Computed values

| Formula | Symmetry | Theory | Remark | Result |
|---|---|---|---|---|
| Be$_{2}$Ge$_{2}$P$_{3}$Sb | C2, No. 5 | PBEsol+SOC | - | unit cell volume 303.0 Å³; number of formula units Z 2 |
| half-Heusler GdPtBi | - | r2SCAN+rVV10 | - | unit cell volume (12 atoms) 302.3 Å³; volume per atom 25.19 Å³ |
| YZn | R$\bar{3}$m, No. 166 | optB88-vdW | - | unit cell volume (hexagonal axes, Z = 3) 134.5 Å³ |
| In2GaAlAs4 | R3m | GFN1-xTB (tight binding) | - | unit cell volume (hexagonal axes) 593.1 Å³; number of formula units Z 3 |
| rock salt scandium monoselenide | - | r²SCAN | - | unit cell volume 163.6 Å³; number of formula units Z 4; volume per atom 20.45 Å³ |
| In$_{3}$Al$_{2}$N$_{2}$P$_{3}$ | Imm2, No. 44 | r²SCAN | - | unit cell volume 379.9 Å³; number of atoms in the cell 20 |
| TaMnPd$_{6}$ | P$\bar{6}$m2, No. 187 | GGA-PBEsol | - | unit cell volume (Z = 1) 117.2 Å³ |
| ZrO2 | Pbcn | r²SCAN | - | unit cell volume 149.4 Å³; number of formula units Z 4 |
| NiBi$_{2}$SnO$_{6}$ | R3, No. 146 | PBEsol+U | - | unit cell volume (hexagonal axes) 393.5 Å³; number of formula units Z 3; volume per atom 13.12 Å³ |
| HfPdNiGa | F$\bar{4}$3m, No. 216 | MACE-MPA-0 (machine-learned potential) | - | unit cell volume 246.2 Å³; number of formula units Z 4 |
| NiCuIn | P6$_{3}$/mmc, No. 194 | GGA-PBEsol | - | unit cell volume 84.66 Å³; number of atoms in the cell 6 |
| Al$_{2}$NP | Pmc2$_{1}$, No. 26 | MACE-MPA-0 (machine-learned potential) | - | unit cell volume 119.3 Å³; number of formula units Z 2; volume per atom 14.91 Å³ |
| Sn$_{4}$GePb$_{3}$ | P3m1, No. 156 | r²SCAN | - | unit cell volume (8 atoms) 288.2 Å³ |
| Sc$_{2}$CF$_{2}$ MXene | - | PET-MAD-S 1.6+D3(BJ) (machine-learned potential) | - | unit cell volume 61.81 Å³; number of atoms in the cell 5 |
| KBa$_{2}$SbO | P4/mmm, No. 123 | GGA-PBEsol | - | unit cell volume (Z = 1) 148.5 Å³; volume per atom 29.70 Å³ |
| NaGdGe$_{38}$Te$_{8}$Se$_{32}$ | P1, No. 1 | r²SCAN | - | unit cell volume 2049 Å³; number of formula units Z 1 |
| NbAg$_{2}$ | P6/mmm, No. 191 | BLYP | - | unit cell volume (Z = 1) 55.19 Å³ |
| Hf$_{3}$Ti$_{5}$Si$_{8}$ | Pm, No. 6 | GGA-PBE | - | unit cell volume 253.0 Å³; number of formula units Z 1 |
| HfTiS$_{2}$Se$_{2}$ | C2/m, No. 12 | HSE06+D3 | - | unit cell volume 269.5 Å³; number of atoms in the cell 12 |
| titanium orthosilicate | Cmmm, No. 65 | r2SCAN+rVV10 | - | unit cell volume 108.8 Å³; number of formula units Z 2 |
| HfSHBr | R3m | MACE-MPA-0+D3(BJ) (machine-learned potential) | - | unit cell volume (hexagonal axes) 215.9 Å³; number of atoms in the cell 12 |
| KScSn$_{2}$O$_{6}$ | Amm2, No. 38 | LDA | - | unit cell volume 258.7 Å³; number of formula units Z 2 |
| AgBi$_{2}$ | P6/mmm, No. 191 | GGA-PBEsol | - | unit cell volume 81.21 Å³; number of atoms in the cell 3; volume per atom 27.07 Å³ |
| silicon(IV) selenide | Ibam, No. 72 | PET-OMat-S+D3(BJ) (machine-learned potential) | doubtful: it relaxed to a cell whose proportions differ from the given one's by over 8% | unit cell volume (12 atoms) 324.9 Å³; volume per atom 27.07 Å³ |
| Rb2AuCuTe2 | C2/m | mBEEF | - | unit cell volume 483.1 Å³; number of formula units Z 2 |
| BaCaCdAs2 | Cmc21 | PET-OMat-S (machine-learned potential) | - | unit cell volume 580.9 Å³; number of formula units Z 4 |
| V$_{2}$AuCu | P4/mmm, No. 123 | SG4 | - | unit cell volume 54.25 Å³; number of formula units Z 1 |
| Sc$_{8}$PSe$_{4}$S$_{3}$ | R$\bar{3}$m, No. 166 | r²SCAN | - | unit cell volume (hexagonal axes, Z = 3) 920.6 Å³ |
| Zr$_{3}$TiIn$_{2}$C$_{2}$ | P3m1, No. 156 | r2SCAN+SOC | - | unit cell volume 140.6 Å³; number of formula units Z 1 |
| Sr$_{3}$SiO | C222$_{1}$, No. 20 | HSE | - | unit cell volume 1032 Å³; number of formula units Z 8 |
| PtInF$_{6}$ | P$\bar{1}$, No. 2 | r²SCAN | - | unit cell volume (8 atoms) 110.9 Å³ |
| Ni2AlSn2 | P-3m1 | GGA-PBEsol | - | unit cell volume (5 atoms) 82.40 Å³ |